Simulation summary

With MACE-MPA-0 (machine-learned potential), we obtain for monoclinic Zn2CdMgO4 [Cm] a conventional cell volume (16 atoms) of 214.4 Å³.